Computed values

compound & space group & method & V_zz at the Hf nucleus [×10²¹ V/m²] & Hf quadrupolar asymmetry parameter η_Q & modulus of the hafnium nuclear quadrupole coupling e²Qq/h [MHz] & maximum hafnium nuclear quadrupole resonance (NQR) frequency [MHz] \\
\hline
orthorhombic Ti2Hf & Cmcm & r²SCAN & 11.4 & 0.30 & 932 & 198 \\